{"formula": "orthorhombic BrF2Pu", "sg": "Cmcm", "xc": "r2SCAN+U", "electrons per atom (filled shells, Pu 6d)": 1.0, "band centre from the valence band top (filled shells, Pu 6d) [eV]": -5.22, "electrons per atom (filled shells, Pu 5f)": 5.2, "band centre from the valence band top (filled shells, Pu 5f) [eV]": -1.26, "electrons per atom (filled shells, Br 4p)": 5.3, "band centre from the valence band top (filled shells, Br 4p) [eV]": -2.67}
{"formula": "rhombohedral EuRbS2", "sg": "R-3m", "xc": "r2SCAN+rVV10", "elastic constant (C11) [GPa]": 76.3, "elastic constant (C12) [GPa]": 21.6, "elastic constant (C13) [GPa]": 26.6, "elastic constant (C33) [GPa]": 67.6, "elastic constant (C44) [GPa]": 24.8, "elastic constant (C14) [GPa]": 10.0}
{"formula": "orthorhombic B4MoNbW2", "sg": "Amm2", "xc": "r2SCAN", "reflectance (450 nm) [%]": 51, "reflectance (550 nm) [%]": 52, "reflectance (633 nm) [%]": 56, "reflectance (650 nm) [%]": 59}
{"formula": "orthorhombic MoSTe", "sg": "Imm2", "case": "two-dimensional (2D) nanosheet, 2 layers", "xc": "rev-vdW-DF2", "cleavage energy [J/m2]": 0.3}
{"formula": "rhombohedral barium hexafluorotitanate", "sg": "R-3m", "xc": "r2SCAN", "formation energy [eV/atom]": -4.0}
{"formula": "tetragonal Ca3Hg2", "sg": "P4/mbm", "xc": "r2SCAN", "bulk modulus [GPa]": 34}
{"formula": "hexagonal In2N2Sr", "sg": "P63/mmc", "xc": "r2SCAN", "volume [Å³/atom]": 18}
{"formula": "cubic InNY3", "sg": "Pm-3m", "case": "+2.25% biaxial strain in the (001) plane", "xc": "r2SCAN", "remark": "without LO-TO splitting", "highest zone-center phonon [cm-1]": 422}
{"formula": "orthorhombic Au3Ba2Sb", "sg": "Fmmm", "xc": "r2SCAN", "electrons per atom (filled shells, Sb 5p)": 4.4, "band centre from the Fermi level (filled shells, Sb 5p) [eV]": -2.44}
{"formula": "tetragonal Mg2O3RuSr3", "sg": "P4/nmm", "xc": "r2SCAN", "volume [Å³/atom]": 17}
{"formula": "NaLiBe2As2", "sg": "P4/nmm", "case": "temperature: 300", "xc": "r2SCAN", "lattice thermal conductivity in its best direction at 300 K by the Boltzmann equation in r2SCAN [W/(m K)]": 7.64, "mean lattice thermal conductivity with one isotope of each element at 300 K by the Boltzmann equation in r2SCAN [W/(m K)]": 5.86, "share of the heat-carrying phonons' scattering that is by four-phonon collisions at 300 K by the Boltzmann equation in r2SCAN [%]": 11.8, "free path beyond which half of the heat is carried at 300 K by the Boltzmann equation in r2SCAN [nm]": 14.2, "lattice thermal conductivity along a at 300 K by the Boltzmann equation in r2SCAN [W/(m K)]": 7.64, "lattice thermal conductivity along b at 300 K by the Boltzmann equation in r2SCAN [W/(m K)]": 7.64}
{"formula": "hexagonal Al6Ga2Mn", "sg": "P-62m", "xc": "r2SCAN", "elastic constant (C11) [GPa]": 134, "elastic constant (C12) [GPa]": 61.6, "elastic constant (C13) [GPa]": 67.2, "elastic constant (C33) [GPa]": 115, "elastic constant (C44) [GPa]": 35.6}
{"formula": "tetragonal FeGa2Rh4Y(001) surface", "sg": "P4/mmm", "case": "terminated by half a plane of YGa over 2 Rh", "xc": "r2SCAN", "surface energy [J/m2]": 1.9}
{"formula": "orthorhombic Ge3Si2Sn", "sg": "Imm2", "xc": "r2SCAN+rVV10", "electron effective mass [m_e]": 0.26}
{"formula": "tetragonal AlCoPtTa", "sg": "P4mm", "xc": "PBEsol", "formation energy [eV/atom]": -0.6}
{"formula": "trigonal H6InNaRu", "sg": "P312", "xc": "mTASK", "remark": "doubtful", "hole mass (harmonic mean over directions) [m_e]": 3.111}